Calculations on FeAl3O6 (Pna21, orthorhombic) with r2SCAN+U yield a volume of the unit cell of 377.6 Å³, a number of atoms in the cell of 40 and a volume per atom of 9.440 Å³.

Calculations on MnCoTe (F-43m, cubic) with GGA-PBEsol yield a unit cell volume of 191.9 Å³ and a number of formula units Z of 4.

Calculations on Ca2RuH6 (Fm-3m, cubic) with SevenNet-0 (machine-learned potential) yield a conventional cell volume of 379.4 Å³, a number of formula units Z of 4 and a volume per atom of 10.54 Å³.

With GGA-PBEsol, we obtain for FeB-type hafnium monosilicide a volume of the unit cell (Z = 4) of 133.4 Å³ and a volume per atom of 16.68 Å³.

With PET-OMat-S (machine-learned potential), we obtain for Mn2Pd12BiSb (I4/mmm) a volume of the unit cell of 515.2 Å³, a number of formula units Z of 2 and a volume per atom of 16.10 Å³.

Calculations on FeAl7Si8O28 (P1, triclinic) with r²SCAN yield a unit cell volume (Z = 1) of 467.7 Å³.

Calculations on CsAgBrCl2 (I4/mmm, tetragonal) with HSEsol yield a unit cell volume (Z = 4) of 589.2 Å³.

Calculations on CdHg3Se2Te2 (Cmm2, orthorhombic) with r²SCAN yield a unit cell volume (16 atoms) of 517.5 Å³.

Calculations on TiTaVRh (F-43m, cubic) with GGA-PBEsol yield a unit cell volume (16 atoms) of 236.5 Å³.

Calculations on NiPbS2 (P-3m1, trigonal) with MACE-MPA-0 (machine-learned potential) (remark: doubtful: it relaxed to a cell whose proportions differ from the given one's by over 8%) yield a cell volume (4 atoms) of 76.85 Å³ and a volume per atom of 19.21 Å³.

With SevenNet-l3i5 (machine-learned potential), we obtain for MgCd4O5 (I-4, tetragonal) a unit-cell volume (20 atoms) of 320.8 Å³.

With r²SCAN, we obtain for Y4AgGa3 (Amm2, orthorhombic) a unit cell volume (16 atoms) of 386.1 Å³.

With r²SCAN, we obtain for HfTaC2 (R-3m, rhombohedral) a cell volume V (hexagonal axes, 12 atoms) of 140.6 Å³ and a volume per atom of 11.72 Å³.

Calculations on SrIrPd2Al4 (R-3m, rhombohedral) with r²SCAN yield a unit cell volume (hexagonal axes, 24 atoms) of 450.2 Å³.

With SevenNet-l3i5 (machine-learned potential), we obtain for Pb3Zr2O7 (I4/mmm) a unit-cell volume (Z = 2) of 376.4 Å³.

Calculations on In2Te3 (diindium tritelluride) (R-3c, rhombohedral) with r²SCAN yield a unit-cell volume (hexagonal axes, Z = 6) of 984.6 Å³ and a volume per atom of 32.82 Å³.

Calculations on Mn2CoNi4Cu (I4/mmm) with r²SCAN yield a volume of the unit cell (16 atoms) of 182.7 Å³ and a volume per atom of 11.42 Å³.

With HSE, we obtain for Na2ZnO2 (I4/mmm, tetragonal) a unit cell volume (10 atoms) of 145.9 Å³.

With r²SCAN, we obtain for CaIn2Bi (C2/m, monoclinic) a unit cell volume (8 atoms) of 224.4 Å³ and a volume per atom of 28.05 Å³.

Calculations on half-Heusler HfIrAs (F-43m, cubic) with LAK yield a volume of the unit cell of 230.7 Å³ and a number of formula units Z of 4.

Calculations on Sr12Al14O33 (S12A7) (P1, triclinic) with r2SCAN0 yield a cell volume V (59 atoms) of 926.9 Å³.

With GGA-PBEsol, we obtain for Ag7In (Fmmm) a volume of the conventional unit cell (Z = 4) of 549.9 Å³.

Calculations on Li7BiO6 (R3) with GGA-PBEsol yield a unit cell volume (hexagonal axes, Z = 3) of 412.4 Å³.

With HSE, we obtain for ScLiO2 (R-3m, rhombohedral) a unit-cell volume (hexagonal axes, Z = 3) of 150.0 Å³.

With r²SCAN, we obtain for Mg3AsN (Imma, orthorhombic) a cell volume of 592.8 Å³, a number of formula units Z of 8 and a volume per atom of 14.82 Å³.

Calculations on Ba3CaSbTe2Cl (Immm, orthorhombic) with HSE yield a cell volume (Z = 2) of 635.6 Å³.

Calculations on Cs2GeF6 (cesium hexafluorogermanate) (Fm-3m, cubic) with r²SCAN yield a volume of the conventional unit cell (36 atoms) of 718.7 Å³.

With LDA, we obtain for PbGeO2 (P4/nmm, tetragonal) a unit cell volume (Z = 2) of 129.0 Å³ and a volume per atom of 16.13 Å³.

Calculations on HfTiO4 (hafnium titanate) (Cmmm, orthorhombic) with r2SCAN+U yield a volume of the conventional unit cell (12 atoms) of 137.9 Å³.

With r²SCAN, we obtain for LiMgGa (Pnma, orthorhombic) a volume of the conventional unit cell of 209.6 Å³ and a number of atoms in the cell of 12.

With LDA, we obtain for AsS2 (P63/mmc, hexagonal) a unit cell volume of 107.6 Å³ and a number of atoms in the cell of 6.

With r²SCAN, we obtain for ThSe3 (thorium triselenide) (Pnma, orthorhombic) a conventional cell volume of 485.1 Å³, a number of formula units Z of 4 and a volume per atom of 30.32 Å³.